Simulation summary

- Sr6TeS4Se (C2/m): BEEF-vdW (remark: doubtful: it includes the strain energy of another functional's geometry) E_mix (ref. Sr6S5Se and Sr6Te5Se, both C2/m) 27.44 meV/atom